- Na2La2Mn2AlO10 (I4mm): DFT (r2SCAN) (remark: with most of the surface rearranged) share of the equilibrium shape on {001} 36 %